Simulation summary

Formula	Symmetry	Theory	Magnetization M [μ_B/atom]
PdPtSi	P-62m	r2SCAN	0.00